Compound  Symmetry  System  Theory  Remark  Electron effective mass [m0]
Na2Tl2OsO6  C2/m, no. 12  -  r2SCAN  -  0.33
N (nitrogen)  P6_3/mmc, no. 194  +2% biaxial strain in the (0001) plane, other dimensions held  GLLB-SC  doubtful: the differences between the cells may be largely numerical noise or rounding  2.21
K5LiGe2O7  P2_1/c, no. 14  -  r2SCAN  -  0.47
ScNpO4  Cmmm, no. 65  -  r2SCAN  -  27.00
LaPdSb  F-43m, no. 216  -  LDA  -  0.41
C14H10N4O4  P-1, no. 2  at 0.5 GPa  rVV10  -  3.69
Li2H4O2BrI  Pmm2, no. 25  -  mTASK  -  0.50
MgZn2WN4  I-42m, no. 121  -  r2SCAN  -  0.65
AcAlRuO6  P-31c, no. 163  -  r2SCAN  -  4.90
Mg2Hg3ZnS6  P3m1, no. 156  -  mBJ  -  0.24
C4H6N4O3S2  P-1, no. 2  at 1 GPa  HISS  doubtful  2.47
Na3PSe4  Pmn21  -  r2SCAN  -  0.49